Task: estimate the MACE-MPA-0 (machine-learned potential) result for NaSr2LaTi4O12 (space group P-42m).
Answer: volume of the unit cell 240.8 Å³ and number of atoms in the cell 20